Computed values

According to HSEsol, Cs2PbSnI6 [Fm-3m] has a unit cell volume of 1918 Å³ and a number of formula units Z of 4. According to r²SCAN+rVV10, AlGaSb2 [P-4m2] has a unit-cell volume of 115.3 Å³ and a number of atoms in the cell of 4. At the r²SCAN+rVV10 level, Au2RuO5 [P2_1/c] shows a unit cell volume (Z = 4) of 383.7 Å³. At the r²SCAN+rVV10 level, MgAl2Se4 [I-42m] shows a volume of the unit cell of 348.0 Å³ and a number of atoms in the cell of 14. At the r²SCAN+rVV10 level, CaBi2O4 [C2/m] shows a volume of the conventional unit cell (Z = 2) of 236.6 Å³. According to PBE0-1/3, Pt4SeS3O16 [Imm2] has a unit-cell volume of 549.7 Å³ and a number of atoms in the cell of 48. At the PBEsol level, HgCd3Te4 [Pmm2] shows a unit cell volume of 273.9 Å³ and a number of formula units Z of 1. At the PET-OMAD-S+D3(BJ) (machine-learned potential) level, Hg3ZnTe4 [Pm] shows a unit-cell volume (8 atoms) of 252.7 Å³. At the r²SCAN level, NbCr6SnGe5 [P-6m2] shows a conventional cell volume (13 atoms) of 186.0 Å³. At the rev-vdW-DF2 level, 1T-tantalum diselenide shows a volume of the conventional unit cell (3 atoms) of 66.53 Å³. According to PBEsol, Zr4PtIn2Ga [I4/mmm] has a volume of the conventional unit cell of 626.5 Å³ and a number of formula units Z of 4. At the MACE-MPA-0 (machine-learned potential) level, millerite (nickel(II) sulfide) shows a cell volume V (hexagonal axes) of 251.0 Å³, a number of formula units Z of 9 and a volume per atom of 13.94 Å³. At the r²SCAN level, Sr3Bi2O [Cmcm] shows a unit-cell volume of 746.9 Å³ and a number of formula units Z of 4. According to r²SCAN, BaSrCaWO6 [Cm] has a cell volume V of 287.6 Å³ and a number of formula units Z of 2. According to r²SCAN+rVV10, BaW2P2Se2 [Pmm2] has a unit cell volume of 315.4 Å³ and a number of atoms in the cell of 14. According to SevenNet-l3i5 (machine-learned potential), MoCoAl2 [P4/mmm] (remark: not the ground state; doubtful: it relaxed to a cell whose proportions differ from the given one's by over 8%) has a unit cell volume (4 atoms) of 54.76 Å³. At the r²SCAN level, Sc2Ti4O9 [P-3c1] shows a conventional cell volume of 325.2 Å³, a number of atoms in the cell of 30 and a volume per atom of 10.84 Å³. At the r²SCAN+U level, Mn3Fe2O2F8 [Pnnm] shows a conventional cell volume of 365.4 Å³ and a number of formula units Z of 2. At the r²SCAN level, Ta3Ti3WIr5 [Cmm2] shows a conventional cell volume (24 atoms) of 372.3 Å³. At the PBE+D3(BJ) level, CdI2-type platinum diselenide shows a unit-cell volume (3 atoms) of 59.23 Å³. According to PET-OMAD-S (machine-learned potential), W3MoO12 [I4mm] has a unit-cell volume of 445.6 Å³, a number of formula units Z of 2 and a volume per atom of 13.92 Å³. At the PBE+D3 level, cubic gallium phosphide shows a volume of the conventional unit cell of 167.5 Å³ and a number of atoms in the cell of 8. According to r²SCAN+rVV10, Bi7NiSb24S48 [Cm] has a cell volume (160 atoms) of 3957 Å³ and a volume per atom of 24.73 Å³. According to r²SCAN+U, LiPbCoO4 [Imma] has a conventional cell volume of 324.5 Å³, a number of formula units Z of 4 and a volume per atom of 11.59 Å³.